Crystal & Symmetry & Method & Volume of the unit cell (Z = 1) [Å³] \\
\hline
CsMg3ZnAs3 & #25 & r2SCAN+rVV10 & 204.0 \\